orthorhombic Ni4NbZrSi4 (Cmmm) by optB88-vdW → unit-cell volume (Z = 2) 271.2 Å³
rock-salt GeSe (Fm-3m) by DFT-LDA → unit-cell volume 167.3 Å³, number of formula units Z 4